Calculations on a sheet of tetradymite-type Sb2SeTe2 (2 layers) with DFT-LDA yield a cleaving energy of 0.31 J m-2.
With PBEsol+DMFT at 600 K with a fixed double counting, we obtain for LuCo3 [R-3m, No. 166] (double counting: fixed, kelvin: 600) a magnetic-ion character at the poorer band edge in DMFT, set to 0 if gapless or if a wide band determines the gap of 0.0 % and a DMFT average long-lived local moment per Co atom of 0.5 μB.
With rigid-ion Morse (force field), we obtain for MgZnO2 [P-6m2, No. 187] (-3% biaxial strain in the (0001) plane, other dimensions held) a strain energy per atom of 24.75 meV/atom and a mean biaxial stress (tension positive) of -13.27 GPa.
Calculations on TeO2 [P212121] with r2SCAN+rVV10 yield a mass density of 5.84 g/cm^3, a ΔE vs. competing phases of -60 meV/atom and an E_coh of 3.85 eV atom⁻¹. Experiment gives TeO2 (P41212) a cohesive energy of 3.57 eV per atom (heats of formation). Experiment gives TeO2 (tetragonal 422, P41212) a density of 5990 kg/m³.
With r²SCAN, we obtain for CoAlSi [I4/mmm] a largest site-resolved magnetic moment of 0.12 μB, a saturation magnetisation μ_0M_s of 0.03 T, a magnitude of the spin polarisation of the Fermi-level density of states of 6 % and an energy gain of the FM state over the most stable alternative spin configuration of 0.0 meV per magnetic atom.
Calculations on FeN2 [Pnnm, No. 58] with GGA-PBE yield a mass density of 6.07 g/cm^3, a ΔE vs. competing phases of 283 meV/atom, an E_coh of 4.96 eV atom⁻¹ and a N(EF) of 0.63 per eV per atom.
Calculations on SrNi2GeP [P4/nmm] with GGA-PBEsol yield a formation energy of -0.70 eV atom⁻¹.
Calculations on TlCuS [Pnma] with r2SCAN+rVV10 yield a mass density of 7.36 g/cm^3, a ΔE vs. competing phases of 43 meV/atom and an E_coh of 3.50 eV atom⁻¹.
With PET-OMAD-S (machine-learned potential), we obtain for IrAu [Pm-3m, No. 221] a volume of 15.5 Å³/atom.
Calculations on CsLaS2 [R-3m, No. 166] with GGA-PBEsol yield a polycrystalline shear modulus in the Voigt-Reuss-Hill approximation of 21.95 GPa, a Young's modulus (Voigt–Reuss–Hill average) of 55.80 GPa, an elastic constant C11 of 74.45 GPa, an elastic constant C12 of 24.06 GPa and an elastic constant C13 of 25.05 GPa.
Calculations on a sheet of Bi2S3 [R-3m, No. 166] (2 layers) with DFT-LDA yield a cleaving energy of 0.28 J m-2.
With r²SCAN, we obtain for Co3Fe3O8 [C2/m, No. 12] a volume of 10.1 Å³/atom.
Calculations on K2MnI6 [P21/c] with r²SCAN yield a mass density of 4.21 g/cm^3, a ΔE vs. competing phases of 51 meV/atom and an E_coh of 2.38 eV atom⁻¹.
Calculations on Li2MgTl [F-43m, No. 216] with r²SCAN yield a magnetization M of 0.00 μB/atom.
Calculations on Mg6CdIn [P-6m2, No. 187] with SCAN yield a DOS within ~0.4 eV of EF of 0.362 states/eV per atom and a mixing enthalpy with respect to P63/mmc Mg3Cd and P63/mmc Mg3In of 5.140 meV/atom.
With DD-r2SCANH with spin-orbit coupling, we obtain for Li2GeTeO6 [R3, No. 146] a lowest direct band-to-band transition energy minus band gap in DD-r2SCANH of 0.20 eV.
Calculations on Ca(N3)2 [Fd-3m] with r²SCAN yield a volume of 73.1 Å³/atom.
With optB86b-vdW, we obtain for AcTe2S [Cmcm] a calculated VBM–CBM gap of 0.00 eV.
With r²SCAN, we obtain for Li2MnCl4 [C2/m, No. 12] a formation energy of -1.85 eV atom⁻¹.
Calculations on LuBeF5 [P4/n, No. 85] with r²SCAN yield a volume of 13.6 Å³/atom.
With r2SCAN+rVV10, we obtain for LuCuGeSe4 [Imma, No. 74] a compression modulus of 69 GPa.
Calculations on antiperovskite Sr3NSb (at 2 GPa) with GGA-PBEsol yield a volume of 26.1 Å³/atom.
With r2SCAN+U, we obtain for mcbirneyite (Cu3V2O8) a mass density of 4.50 g/cm^3. Measurements on it find a density of 4.5 g/cm³ (mcbirneyite, calculated from X-ray cell).
Calculations on Po3TeO9 [R-3, No. 148] with r2SCAN+rVV10 yield a magnetization M of 0.00 μB/atom.
With a learned potential, quasi-harmonic to first order, on a structure that the potential relaxed and DFT didn't, we obtain for G-phase Mg6Ni16Si7 a mean linear thermal expansivity at room temperature calculated with a machine-learned force field (MLFF) of 11.2 ×10⁻⁶ K⁻¹, a mean αL (ML potential, 300–1000 K) of 12.2 ×10⁻⁶ K⁻¹, a MLIP-predicted mode-averaged Gruneisen parameter at room temperature of 1.68, a thermal pressure coefficient at room temperature from a machine-learning potential of 5.06 MPa/K, an axial thermal expansivity along a at room temperature using a machine-learned force field of 11.2 ×10⁻⁶ K⁻¹ and an αb (300 K, MLIP) of 11.2 ×10⁻⁶ K⁻¹.
Calculations on SrCu2Si2 [I4/mmm, No. 139] with r²SCAN yield a ρ(300 K) for 8 nm × 8 nm wire from r2SCAN of 18.5 uOhm cm.
With r2SCAN+rVV10, we obtain for K2Pt3Te4 [Fmmm] a DOS effective mass of electrons mde of 1.13 m₀, a lightest principal electron mass of 0.33 m₀, an electron effective mass in the heaviest direction of 2.28 m₀, an interband spacing to the next-higher band at the electron band edge of 0.86 eV, a hole density-of-states effective mass of 0.56 m₀ and a minimum eigenvalue of the hole effective-mass tensor of 0.28 m₀.
With GGA-PBEsol, we obtain for Zn2GaSbN4 [I-4] a volume of 12.4 Å³/atom.
With r²SCAN, we obtain for Dy3Mg2MoS8 [P-43m, No. 215] a mass density of 4.59 g/cm^3.
Calculations on Al2PAs [P-4m2, No. 115] with mBJ yield a calculated VBM–CBM gap of 2.00 eV.
With AM05, we obtain for B2 AuZn [Pm-3m] a calculated VBM–CBM gap of 0.00 eV. Experiment gives it a band gap of 0 eV (CsCl type, a metal, no gap).
Calculations on ZrSiC2 [P3m1, No. 156] with DFT-LDA yield a calculated Eg^dir of 0.825 eV.